DFT results

GaNdBaO4 (P2_12_12_1, No. 19), Mg_Ga defect | hybrid DFT (HSE06) (remark: 4f levels left out) | transition level above valence band (0/-1): 0.92 eV | transition level below conduction band (0/-1): 4.55 eV
Pt3P2S8 (P-3m1, No. 164) | r2SCAN+rVV10 | bulk over shear modulus: 1.81 | longitudinal sound speed: 2.52 km/s | transverse sound speed: 1.42 km/s | mean sound speed: 1.58 km/s | Debye temperature: 164 K | minimum lattice thermal conductivity: 0.36 W/(m K)
BeLi2Se2 (Ibam, No. 72) | r2SCAN+rVV10 | bulk modulus: 40 GPa
PtMgLa2O6 (R-3, No. 148), n-type carriers | HSE06+SOC | Seebeck coefficient at 900 K (doping 1e+18 per cm³): -775 μV/K | Seebeck coefficient at 900 K (doping 1e+19 per cm³): -576 μV/K | Seebeck coefficient at 900 K (doping 1e+20 per cm³): -378 μV/K | Seebeck coefficient at 900 K (doping 1e+21 per cm³): -185 μV/K
Al3RhGd2 (P6_3/mmc, No. 194) | DFT (r2SCAN) | volume: 19.5 Å³/atom
IrMo2Nb3 (Cmmm, No. 65) | DFT (r2SCAN) | wavelength (dip in reflectance): 400 nm | reflectance (dip in reflectance): 53 %
Li6PO5Br (F-43m, No. 216), at the lattice parameters of Li6PO5Cl | SOGGA | lowest optical phonon at the zone centre (negative if imaginary): 73.94 cm⁻¹ | mean electronic relative permittivity: 2.973 | long-wavelength refractive index (mean over directions): 1.724 | birefringence (extraordinary less ordinary index): 0.000
PdNiRb2Cl6 (Fm-3m, No. 225) | r2SCAN+U | effective density of valence states at 300 K: 2.2e+20 per cm³ | distance to the next valence band of its spin: 0.00 eV | distance to the valence top of the other spin: 0.42 eV
Rb2KZnCl5 (I4/mcm) | r2SCAN+rVV10 | electron mass (in the ab plane): 0.47 m_e | electron mass (along c): 0.44 m_e
CsTlCaCl6 (P312) | r2SCAN+rVV10 | calculated band gap: 3.01 eV
ScRb2F5 (C2/m, No. 12) | DFT (r2SCAN) | gap slope with pressure: 27.3 meV/GPa | calculated gap slope with log volume: -0.91 eV | calculated least direct gap slope with log volume: -0.92 eV | hydrostatic bulk modulus: 33.5 GPa
BiAl5P4 (P2_1, No. 4) | r2SCAN+rVV10 | formation energy: -0.53 eV/atom
wurtzite gallium(III) nitride (P6_3mc, No. 186), Sb_Ga defect | r2SCAN with HSE06 band edges (remark: further charges may be stable) | zero phonon line (hole capture at charge +1): 2.46 eV | relaxation energy (hole capture at charge +1): 0.64 eV | mean phonon energy (hole capture at charge +1): 75 meV | lower bound on the Huang Rhys factor (hole capture at charge +1): 8.6 | classical barrier to nonradiative capture (hole capture at charge +1): 1.29 eV | emission peak if radiative (hole capture at charge +1): 1.82 eV
TcMg (Pm-3m, No. 221) | DFT (LDA) | formation energy: 0.70 eV/atom
Be2Rb4Cs2O5 (C2/m, No. 12) | DFT (r2SCAN) | electrons per atom (filled shells, Cs 5p): 5.9 | band centre from the valence band top (filled shells, Cs 5p): -8.46 eV | electrons per atom (filled shells, Rb 4p): 5.9 | band centre from the valence band top (filled shells, Rb 4p): -10.75 eV | electrons per atom (filled shells, O 2p): 5.3 | band centre from the valence band top (filled shells, O 2p): -1.16 eV
HfRu2Sb (P4/mmm, No. 123), 99Ru Mössbauer effect | DFT (r2SCAN) | isomer shift against Ru metal (Ru): -0.51 mm/s | quadrupole coupling (Ru): -0.23 mm/s | field gradient Vzz (Ru): -2.97 ×10²¹ V/m² | field gradient's asymmetry (Ru): 0.66
GaZn2LiS4 (I-42m, No. 121) | DFT (LDA) | lowest optical phonon at the zone centre (negative if imaginary): 100.5 cm⁻¹
Sr2VNbO6 (C2/m), spins ferromagnetic | hybrid DFT (HSE06) (remark: doubtful) | calculated band gap: 0.54 eV
Rh2YGe2 (I4/mmm, No. 139) | DFT (r2SCAN) | mean on site force constant (Y): 76 N/m | mean on site force constant (Rh): 199 N/m | mean on site force constant (Ge): 184 N/m
IrSiTe (P2_1/c, No. 14) | DFT (PBEsol) | transverse speed of sound in a polycrystal: 2.968 km/s | elastic Debye temperature: 366.2 K
GaY3N (Pm-3m, No. 221) | r2SCAN+rVV10 | volume: 21.1 Å³/atom
Ru3MoV4 (Pmmm, No. 47) | DFT (r2SCAN) | states at the Fermi level per eV per atom of its element (V 3d): 1.28 | states at the Fermi level per eV per atom of its element (Mo 4d): 0.21 | states at the Fermi level per eV per atom of its element (Ru 4d): 0.49
BaCuGa3 (I4mm) | DFT (r2SCAN) | volume: 21.3 Å³/atom
SnHgAg2Se3S (Cm, No. 8) | r2SCAN+rVV10 | field gradient Vzz (Ag): -6.02 ×10²¹ V/m² | field gradient's asymmetry (Ag): 0.55 | field gradient Vzz (Sn): 1.89 ×10²¹ V/m² | field gradient's asymmetry (Sn): 0.94 | field gradient Vzz (S): 10.7 ×10²¹ V/m² | field gradient's asymmetry (S): 0.50